Formula & Space group & Functional & Result \\
\hline
HgF2 & P42/mnm & PBE+D4 & cell volume (Z = 2) 103.9 Å³ \\
Cd2 Hg1 Te4 Zn1 & Amm2 & PBEsol & cell volume 522.6 Å³; number of formula units Z 2 \\
Ag1 F2 H1 & R-3m & PBEsol & cell volume (hexagonal axes) 165.8 Å³; number of atoms in the cell 12 \\
Li2Tl2SiSe4 & Ibam & r2SCAN+rVV10 & cell volume 894.6 Å³; number of atoms in the cell 36 \\